First-principles data

crystal, symmetry, theory, average vibrational frequency from r2SCAN with a Hubbard U correction [1/cm], maximum phonon frequency ω_max calculated with r²SCAN+U [1/cm], r2SCAN+U ZPE [meV per atom]
UV2O6, P-31m, "r2SCAN+U, harmonic", 330, 587, 61.4
perovskite YTiO3, Pnma, "r2SCAN+U, harmonic", 338, 680, 62.9